Computed values

Within DFT (LDA), ordered In0.6Ga0.4P0.4Sb0.6 (C2) (remark: doubtful: it includes the strain energy of another functional's geometry) is found to have a formation energy of -0.15 eV per atom.

Sn5RaBr12 (C2/m) was studied in r2SCAN+rVV10, where its formation energy equals -1.03 eV per atom.

Within r2SCAN+SOC, Cd2HgSSe2 (P3m1) is found to have a formation energy of -0.61 eV per atom.

C16H8N4 (P21/c) was studied in r2SCAN+rVV10, where its formation energy equals 0.16 eV per atom.

Ni2MnRhSe8 (C2/m) was studied in SOGGA11 (remark: not the ground state; doubtful: it includes the strain energy of another functional's geometry), where its formation energy equals -0.23 eV per atom.

Within DFT (r2SCAN), Ir5RuV4 (P4/mmm) is found to have a formation energy of -0.45 eV per atom.

In2GaSb2As (P3m1) was studied in TM (remark: doubtful: it includes the strain energy of another functional's geometry), where its formation energy equals -0.08 eV per atom.

Within r2SCAN+rVV10, RbAg2VCl8 (P-1) is found to have a formation energy of -1.25 eV per atom.

Within r2SCAN+rVV10, InCs2SbI6 (R-3) is found to have a formation energy of -0.99 eV per atom.

When RhTi (phase not stated) is measured, the formation enthalpy is -143 kJ/mol, or -0.741 eV/atom (calorimetry at 1400 K, high-temperature mixing calorimetry). RhTi (Cmcm) was studied in DFT (r2SCAN), where its formation energy equals -0.82 eV per atom.

TiKBr3 (P1) was studied in r2SCAN+U+rVV10, where its formation energy equals -1.67 eV per atom.

TiMoPt6 (P4/mmm) was studied in DFT-PBEsol, where its formation energy equals -0.49 eV per atom.